Simulation summary

At the G0W0@r²SCAN, with spin-orbit coupling where it matters, averaged at 300 K, over all directions level, P2 Rb4 Zn1 in R-3m shows an average electron effective mass (G0W0) of 0.30 m_0.